Calculated properties

## NaCl-type manganese mononitride
r²SCAN results
shear modulus μ: 131 GPa
Young's modulus E: 323 GPa

## TiSnSe4 (C2/m, monoclinic)
r2SCAN+D3(BJ) results
unit cell dimension a: 13.67 angstrom
unit-cell parameter b: 3.677 angstrom
lattice parameter c: 6.550 angstrom
D_calc: 5.506 g/cm^3
mean nearest-neighbour (NN) spacing: 2.600 angstrom
cell angle beta (conventional cell): 117.9 deg